DFT results

We ran r²SCAN on Ce2ThO6 in I4/mmm and found that its unit cell volume (Z = 2) is 248.9 Å³. We ran PET-OMAD-S (machine-learned potential) on ZnGaPS in R3m and found that its volume of the conventional unit cell (hexagonal axes) is 236.8 Å³ and its number of formula units Z is 3. We ran SevenNet-0 (machine-learned potential) on SnC in P6_3mc and found that its unit-cell volume is 131.4 Å³ and its number of atoms in the cell is 8. We ran r²SCAN on CoPt4 in I4/mmm and found that its volume of the conventional unit cell (Z = 2) is 145.3 Å³. When NaMoO3(OH)·H2O in P21 is calculated with r²SCAN+rVV10, the unit cell volume is 203.0 Å³ and the number of atoms in the cell is 20. When Ca2MgCdF8 in Pmm2 is calculated with PET-MAD-S 1.6+D3(BJ) (machine-learned potential), the volume of the conventional unit cell is 148.0 Å³ and the number of formula units Z is 1. When NaCl-type ThAs is calculated with r²SCAN, the conventional cell volume (Z = 4) is 217.3 Å³. When TaNbAs2P2 in Cm is calculated with PET-OMat-S (machine-learned potential), the unit-cell volume (24 atoms) is 415.9 Å³. We ran r²SCAN+rVV10 on La8InBi5 in I-4 and found that its unit cell volume is 955.9 Å³, its number of formula units Z is 2 and its volume per atom is 34.14 Å³. We ran MACE-MPA-0 (machine-learned potential) on Ag3InSn2 in P6/mmm and found that its cell volume V (6 atoms) is 148.7 Å³. We ran PBEsol on AlMo in Cmmm and found that its unit cell volume is 59.72 Å³, its number of formula units Z is 2 and its volume per atom is 14.93 Å³. We ran r²SCAN+rVV10 on C22H36F8I2N2O2 in P-1 and found that its unit cell volume (Z = 1) is 683.3 Å³ and its volume per atom is 9.490 Å³.